Computed values

- SmMg3N3 (R3m): DFT-r2SCAN cell volume (hexagonal axes, Z = 3) 286.2 Å³
- W3NbS4Te4 (P3m1): PBE+D3(BJ) cell volume V 249.2 Å³, number of formula units Z 1, volume per atom 20.77 Å³
- Nb2AlC MAX phase (P6_3/mmc): DFT-PBE volume of the unit cell 117.1 Å³, number of atoms in the cell 8
- Ta4Mo2ZnGa3 (Amm2): DFT-PBEsol unit cell volume (20 atoms) 315.1 Å³
- Ti3Cu4 (I4/mmm): DFT-PBEsol unit cell volume 188.3 Å³, number of atoms in the cell 14
- Ba5SrLa2Sn8 (I4/mmm): DFT-HSE06 cell volume V 1144 Å³, number of formula units Z 2
- Ti3C2P (P6_3/mmc): DFT-PBEsol conventional cell volume 137.3 Å³, number of atoms in the cell 12
- BAlSb2 (R3m): vdW-DF-C09 volume of the conventional unit cell (hexagonal axes, 12 atoms) 288.1 Å³
- Ni2Co5Cu (Cmmm): DFT-PBEsol conventional cell volume (Z = 2) 167.8 Å³
- BaYbPCl (R3m): DFT-PBE unit-cell volume (hexagonal axes) 363.7 Å³, number of atoms in the cell 12
- Al2PSb (C2/m): PET-OMat-S (machine-learned potential) conventional cell volume 158.7 Å³, number of formula units Z 2
- CoSn-type RhPb: MS2 volume of the conventional unit cell (6 atoms) 123.1 Å³
- Fe4Co2PtNi3 (Amm2): PET-OMat-S (machine-learned potential) unit cell volume 233.9 Å³, number of formula units Z 2
- Tc2Si (I4/mmm): DFT-r2SCAN volume of the conventional unit cell (Z = 2) 79.02 Å³
- Ca2SnF8 (C2/m): MS-B86bl conventional cell volume (Z = 2) 327.2 Å³, volume per atom 14.87 Å³
- BaMg5Ge3 (Pnma): r2SCANh conventional cell volume (Z = 4) 816.5 Å³
- BaTeO2(SO4) (P2_1): r2SCAN+rVV10 unit cell volume 1074 Å³, number of atoms in the cell 72
- Cd3Br4Cl2 (P-1): MACE-MPA-0+D3(BJ) (machine-learned potential) unit cell volume 248.2 Å³, number of formula units Z 1
- In8P4As3Sb (P3m1): DFT (LDA) unit cell volume (16 atoms) 431.3 Å³, volume per atom 26.95 Å³
- BeMnTe2 (I-42d): SevenNet-0 (machine-learned potential) unit cell volume (16 atoms) 439.7 Å³
- BaPr2NiO5 (Immm): r2SCAN+U cell volume (Z = 2) 273.1 Å³, volume per atom 15.17 Å³
- CaLaAl2Si2 (C2/m): DFT-PBEsol unit cell volume (Z = 2) 263.4 Å³
- LuSbO4 (I4_1/a): DFT-PBEsol unit cell volume (Z = 4) 287.2 Å³
- CdHg4Se5 (I-4): HISS+SOC cell volume (20 atoms) 569.9 Å³